{"compound": "Mg₂Zn₄Ga₅", "space_group": "#71", "method": "r2SCAN", "convex hull distance ΔE_hull [meV per atom]": 121, "crystal binding energy relative to isolated atoms [eV per atom]": 2.11, "DOS at EF [per eV per atom]": 0.33, "unenhanced Sommerfeld coefficient γ [mJ/(mol K²)]": 8.6, "ρ [g cm⁻³]": 5.78}
{"compound": "VNi₄Zn₃", "space_group": "#123", "method": "r2SCAN", "convex hull distance ΔE_hull [meV per atom]": 11, "crystal binding energy relative to isolated atoms [eV per atom]": 3.69, "DOS at EF [per eV per atom]": 0.52, "unenhanced Sommerfeld coefficient γ [mJ/(mol K²)]": 9.68, "ρ [g cm⁻³]": 8.64}
{"compound": "Ba₅InGe₂", "space_group": "#140", "method": "r2SCAN", "convex hull distance ΔE_hull [meV per atom]": 32, "crystal binding energy relative to isolated atoms [eV per atom]": 3.14, "DOS at EF [per eV per atom]": 0.42, "unenhanced Sommerfeld coefficient γ [mJ/(mol K²)]": 7.92, "ρ [g cm⁻³]": 4.76}
{"compound": "Ti₄Zn₂In₃", "space_group": "#12", "method": "r2SCAN", "convex hull distance ΔE_hull [meV per atom]": 118, "crystal binding energy relative to isolated atoms [eV per atom]": 3.37, "DOS at EF [per eV per atom]": 0.41, "unenhanced Sommerfeld coefficient γ [mJ/(mol K²)]": 8.64, "ρ [g cm⁻³]": 6.80}
{"compound": "CaIn₄SnSe₈", "space_group": "#160", "method": "r2SCAN+rVV10", "convex hull distance ΔE_hull [meV per atom]": 104, "crystal binding energy relative to isolated atoms [eV per atom]": 3.49, "DOS at EF [per eV per atom]": 0.27, "unenhanced Sommerfeld coefficient γ [mJ/(mol K²)]": 8.8, "ρ [g cm⁻³]": 5.25, "ΔHf (incl. SOC) [eV per atom]": -0.777}
{"compound": "KHg₂F₇", "space_group": "#65", "method": "r2SCAN", "convex hull distance ΔE_hull [meV per atom]": 74, "crystal binding energy relative to isolated atoms [eV per atom]": 2.39, "DOS at EF [per eV per atom]": 0.27, "unenhanced Sommerfeld coefficient γ [mJ/(mol K²)]": 6.3, "ρ [g cm⁻³]": 5.68, "ΔHf (incl. SOC) [eV per atom]": -1.608}
{"compound": "Ca₂Ni₃IrSn₄", "space_group": "#115", "method": "r2SCAN", "convex hull distance ΔE_hull [meV per atom]": 47, "crystal binding energy relative to isolated atoms [eV per atom]": 4.25, "DOS at EF [per eV per atom]": 0.45, "unenhanced Sommerfeld coefficient γ [mJ/(mol K²)]": 10.5, "ρ [g cm⁻³]": 7.66, "ΔHf (incl. SOC) [eV per atom]": -0.415}
{"compound": "Nb₃Se₅", "space_group": "#1", "method": "r2SCAN", "convex hull distance ΔE_hull [meV per atom]": 20, "crystal binding energy relative to isolated atoms [eV per atom]": 5.01, "DOS at EF [per eV per atom]": 0.10, "unenhanced Sommerfeld coefficient γ [mJ/(mol K²)]": 1.84, "ρ [g cm⁻³]": 6.66}
{"compound": "Nb₂Mn₃Ge", "space_group": "#166", "method": "r2SCAN", "convex hull distance ΔE_hull [meV per atom]": 35, "crystal binding energy relative to isolated atoms [eV per atom]": 4.63, "DOS at EF [per eV per atom]": 0.37, "unenhanced Sommerfeld coefficient γ [mJ/(mol K²)]": 5.22, "ρ [g cm⁻³]": 7.95}
{"compound": "LiPuZrS₄", "space_group": "#74", "method": "r2SCAN", "convex hull distance ΔE_hull [meV per atom]": 33, "crystal binding energy relative to isolated atoms [eV per atom]": 5.07, "DOS at EF [per eV per atom]": 0.04, "unenhanced Sommerfeld coefficient γ [mJ/(mol K²)]": 0.70, "ρ [g cm⁻³]": 4.63, "ΔHf (incl. SOC) [eV per atom]": -1.870}
{"compound": "NiRh5Zn2B2", "space_group": "P4/mbm", "method": "r2SCAN", "convex hull distance ΔE_hull [meV per atom]": 62, "crystal binding energy relative to isolated atoms [eV per atom]": 5.04, "DOS at EF [per eV per atom]": 0.36, "unenhanced Sommerfeld coefficient γ [mJ/(mol K²)]": 8.6, "ρ [g cm⁻³]": 9.96}
{"compound": "RbAmPo₂", "space_group": "#166", "method": "r2SCAN+rVV10", "convex hull distance ΔE_hull [meV per atom]": 12, "crystal binding energy relative to isolated atoms [eV per atom]": 3.26, "DOS at EF [per eV per atom]": 0.84, "unenhanced Sommerfeld coefficient γ [mJ/(mol K²)]": 7.88, "ρ [g cm⁻³]": 7.52, "ΔHf (incl. SOC) [eV per atom]": -1.129}